Calculated properties

Q: What does DFT-r2SCAN give for Zn₅Sr [#191]?
A: The unit cell volume is 109.0 Å³ and the number of formula units Z is 1.

Q: What does DFT-r2SCAN give for NiPtIr₂Si₄ [#38]?
A: The unit cell volume (Z = 2) is 212.1 Å³.

Task: estimate the HSE12 result for SnNiAu₂ [#129] (remark: doubtful: it relaxed to a cell whose proportions differ from the given one's by over 8%).
Answer: unit cell volume (Z = 2) 131.9 Å³ and volume per atom 16.49 Å³

Q: What does DFT-r2SCAN give for MoBiLiO₆ [#74]?
A: The unit cell volume (36 atoms) is 569.0 Å³ and the volume per atom is 15.80 Å³.

Q: What does r2SCAN+rVV10 give for Tl2HfCl2F4 [I4/mmm]?
A: The unit cell volume is 373.0 Å³ and the number of formula units Z is 2.

Task: estimate the DFT-HSE06 result for CuAuCs₂Se₂ [#12].
Answer: unit cell volume (Z = 2) 473.7 Å³

Task: estimate the DFT-PBEsol result for GaTlF₄ [#119].
Answer: unit cell volume 207.5 Å³ and number of atoms in the cell 12

Task: estimate the r2SCAN+rVV10 result for CuCeCsS₃ [#63].
Answer: unit cell volume (Z = 4) 631.9 Å³

Q: What does DFT-HSE06 give for ZrCu₂O₄ [#88]?
A: The unit cell volume is 283.9 Å³ and the number of atoms in the cell is 28.

Task: estimate the MACE-MPA-0 (machine-learned potential) result for Cr₂BaO₅ [#59].
Answer: unit cell volume 241.8 Å³ and number of formula units Z 2

Task: estimate the DFT-r2SCAN result for Ga₃Pd₅Ba₂ [#72].
Answer: unit cell volume (40 atoms) 847.6 Å³

Task: estimate the r2SCAN+rVV10 result for La₂SrTe₃ [#164].
Answer: unit cell volume 209.2 Å³ and number of atoms in the cell 6